1. BaAg₂As₂(101) surface (space group No. 139), As termination above Ag: DFT-r2SCAN surface energy per unit area 0.63 J/m^2
2. Li₂FeF₄ (space group No. 14): r2SCAN+U E above hull 32 meV atom⁻¹, crystallographic density D_x 3.29 g/cm3
3. monolayer WS₂ on a CoSi₂(110) electrode: r2SCAN+rVV10 unrelaxed work of adhesion 0.398 J/m^2, vertical distance between the monolayer and the surface 3.005 angstrom, contact work function 5.010 eV, change in E_vac after adding the 2D layer -0.315 eV
4. LaNiAuGa (space group No. 160): SevenNet-0 (machine-learned potential) isotropic shear modulus μ (Hill approximation) 26.35 GPa, aggregate Young's modulus Y (VRH) 72.38 GPa, C11 141.3 GPa, C12 87.00 GPa, C13 75.79 GPa, C33 110.9 GPa
5. NaTlW₂O₈ (space group No. 13): r2SCAN shifted to the HSE06 gap photon energy at which the direct absorption coefficient reaches 1 μm⁻¹ 4.04 eV, computed optical absorption onset relative to E_g 0.13 eV, photon energy at which the direct absorption coefficient reaches 10 μm⁻¹ 4.16 eV, α_direct at λ = 589 nm 0.00 per μm, ideal solar conversion efficiency of a 0.5 micron thick PV cell without phonon-assisted absorption 0.0 %
6. Ru₂PtIn (space group No. 139): PET-MAD-S 1.6 (machine-learned potential) lowest optical phonon frequency at Γ (imaginary shown as negative) 66.01 cm^-1
7. LaMo₂Si₂N (space group No. 139): HISS lowest optical phonon frequency at Γ (imaginary shown as negative) 90.53 cm^-1
8. CaAgSb (space group No. 62), tellurium-for-antimony substitution: DFT-HSE06 (remark: further charges may be stable) transition level ε(+/0) measured from the VBM 0.40 eV, transition level ε(+/0) measured down from the CBM 0.02 eV
9. CaCuSi (space group I41md): DFT-r2SCAN electric field gradient V_zz at Ca -0.45 ×10²¹ V/m², quadrupole asymmetry parameter for calcium 0.92, abs(C_Q) for Ca 0.442 MHz, highest NQR transition frequency for Ca 0.086 MHz, electric field gradient V_zz at Cu 7.00 ×10²¹ V/m², quadrupole asymmetry parameter for copper 0.34
10. NiPdSe₃ (space group No. 11): DFT-r2SCAN bare plasma frequency ω_pl 1.89 eV, root-mean-square Fermi velocity 2.60 ×10⁵ m/s, ρ_0 × λ 38.0 ×10⁻¹⁶ Ω m², minimum plasma frequency 1.68 eV, ω_p,max 2.00 eV, resistivity–mean free path product along the best axis 34.4 ×10⁻¹⁶ Ω m²
11. Cu5Ga3 (space group Cmmm): DFT-r2SCAN mean net atomic charge of Cu from Bader analysis -0.09 e, mean net atomic charge of Ga from Bader analysis 0.16 e
12. Cs₂SrCdCl₆ (space group No. 225), neutral strontium self-interstitial, relative to the pure elements, supercell of 30 atoms: MACE-MPA-0 (machine-learned potential) defect formation enthalpy ΔH_f 0.09 eV
13. V6MoFe5 (space group Immm): DFT-r2SCAN electric field gradient V_zz at Mo 0.96 ×10²¹ V/m², quadrupole asymmetry parameter for molybdenum 0.40, abs(C_Q) for Mo 0.509 MHz, highest NQR transition frequency for Mo 0.148 MHz
14. Sr₂CdO₃ (space group No. 71): DFT-HSE06 computed E_g (direct) 3.549 eV
15. HgCd2Se3 (space group Cc), Hg vacancy: r2SCAN+rVV10 with HSE06 band edges (remark: further charges may be stable) transition level ε(2+/0) measured from the VBM 0.28 eV, transition level ε(2+/0) measured down from the CBM 0.66 eV, transition level ε(0/2-) measured from the VBM 0.37 eV, transition level ε(0/2-) measured down from the CBM 0.56 eV
16. ZnGa2Al (space group P4/mmm): DFT-r2SCAN real part ε_1 of the complex permittivity for 633 nm light -60, Im(ε) at 633 nm 30
17. Li2Pd3Au7 (space group Fmmm): DFT-r2SCAN modulus of rigidity (G) 33 GPa, elastic modulus 91 GPa
18. Sr2Ti2AsSbOF2 (space group I4mm): DFT-PBEsol bulk modulus K 78 GPa
19. Hf₃Si₂ (space group No. 127): DFT-r2SCAN ω_p (E ∥ a) 3.3 eV, c-axis plasma frequency 4.0 eV
20. Y6RhP2Se3 (space group C2/m): DFT-r2SCAN elastic constant C46 -6.8 GPa
21. monoclinic HfO₂, lanthanum-for-hafnium substitution next to an oxygen vacancy: PBE0 pairing energy (positive if bound) for (La_Hf-V_O)²⁺ from La_Hf⁰ + V_O²⁺ 0.71 eV, pairing energy (positive if bound) for (La_Hf-V_O)⁺ from La_Hf⁻ + V_O²⁺ 1.28 eV, pairing energy (positive if bound) for (La_Hf-V_O)⁰ from La_Hf⁻ + V_O⁺ 0.97 eV, pairing energy (positive if bound) for (La_Hf-V_O)⁻ from La_Hf⁻ + V_O⁰ 0.40 eV, pairing energy (positive if bound) for (La_Hf-V_O)²⁻ from La_Hf⁻ + V_O⁻ 0.23 eV
22. C₁₀H₆F₄O₄ (space group No. 14): r2SCAN+rVV10 elastic constant C44 6.8 GPa, elastic constant C55 2.8 GPa, elastic constant C66 9.0 GPa, elastic constant C15 0.5 GPa, elastic constant C25 0.5 GPa, elastic constant C35 -0.6 GPa
23. Mn3Ge (space group Pm-3m), spins parallel: DFT-HSE06 near-Fermi-level density of states (DOS, window half-width ≈ 0.2 eV) 0.338 states/eV per atom, spin polarization ratio near the Fermi energy -44.19 %, largest atomic spin magnetic moment 3.256 μB; vs experiment: Mn3Ge (hexagonal, P63/mmc): ordered moment 2 μB (for Mn, neutron diffraction)
24. CaPdAl₉ (space group No. 194): DFT-r2SCAN mean net atomic charge of Ca from Bader analysis 1.39 e, mean net atomic charge of Pd from Bader analysis -4.10 e, mean net atomic charge of Al from Bader analysis 0.30 e